Simulation summary

Within r2SCAN+rVV10, amorphous Sb<sub>0.16</sub>Te<sub>0.34</sub>Se<sub>0.5</sub> (remark: a learned potential made the glass; its conductivities tend to be high) is found to have a glass-limit thermal conductivity at 300 K from Cahill's formula of 0.24 W m-1 K-1, a high-temperature minimum thermal conductivity (Cahill model) of 0.24 W m-1 K-1, a longitudinal sound speed c<sub>L</sub> of 2.15 km/s and a transverse sound speed c<sub>T</sub> of 1.11 km/s.